DFT results

| crystal | space group | theory | remark | result |
|---|---|---|---|---|
| NaMnO2 | #2 | PBE+U | - | cell volume (Z = 1) 45.46 Å³ |
| CaMg3H4As4 | #3 | r²SCAN | doubtful: it relaxed to a cell whose proportions differ from the given one's by over 8% | cell volume (Z = 1) 233.8 Å³; volume per atom 19.48 Å³ |
| TaV2Ge6 | C222 | r²SCAN | - | cell volume 270.2 Å³; number of atoms in the cell 18 |
| monoclinic GaAlO3 | - | r2SCAN+rVV10 | - | cell volume 195.4 Å³; number of atoms in the cell 20; volume per atom 9.770 Å³ |
| SnSi4Ge4C | #8 | GFN1-xTB (tight binding) | - | cell volume 413.7 Å³; number of formula units Z 2 |
| HfZrV2Si4 | #47 | GGA-PBEsol | - | cell volume 119.4 Å³; number of formula units Z 1; volume per atom 14.93 Å³ |
| WMo | #129 | EAM (force field) | - | cell volume 63.29 Å³; number of formula units Z 2 |
| Hf4CF3 | #221 | MS0 | - | cell volume 105.9 Å³; number of formula units Z 1; volume per atom 13.24 Å³ |
| Ti3Ni2Ir2 | #12 | r²SCAN | - | cell volume 192.6 Å³; number of formula units Z 2; volume per atom 13.76 Å³ |
| Si4GeSn3 | #3 | PET-MAD-S 1.6 (machine-learned potential) | - | cell volume (8 atoms) 204.5 Å³ |
| Ge2SSe | #166 | GGA-PBE | - | cell volume (hexagonal axes) 254.7 Å³; number of formula units Z 3 |
| CaNb3O8 | #8 | r²SCAN | - | cell volume 345.8 Å³; number of atoms in the cell 24 |
| CsLi2Cl3 | #36 | r2SCAN+rVV10 | - | cell volume (Z = 4) 604.8 Å³ |
| Sn2SSe | #38 | rev-vdW-DF2 | - | cell volume (8 atoms) 203.9 Å³ |
| MgZr2ScRu2 | #123 | r²SCAN | - | cell volume (6 atoms) 112.4 Å³ |
| NbTe2 | #187 | r2SCAN+D3(BJ) | - | cell volume (12 atoms) 319.7 Å³ |
| LaPt2Zn2 | #139 | GGA-PBEsol | - | cell volume (10 atoms) 189.1 Å³ |
| InTe | #187 | PBE+D3(BJ) | - | cell volume (8 atoms) 278.1 Å³; volume per atom 34.76 Å³ |
| CoPt3 | #139 | r²SCAN | - | cell volume 115.7 Å³; number of formula units Z 2 |
| Cr | #229 | r2SCAN+rVV10 | - | cell volume (2 atoms) 22.47 Å³; volume per atom 11.24 Å³ |
| Ni2AuAgSn4 | #10 | HSE | - | cell volume 156.5 Å³; number of formula units Z 1 |
| Y2InN3 | #71 | PET-OMAD-S (machine-learned potential) | - | cell volume 165.0 Å³; number of formula units Z 2; volume per atom 13.75 Å³ |
| CO2 | #60 | rev-vdW-DF2 | - | cell volume 174.6 Å³; number of atoms in the cell 12 |
| IrPb2 | Fm-3m | LAK | - | cell volume 311.1 Å³; number of atoms in the cell 12 |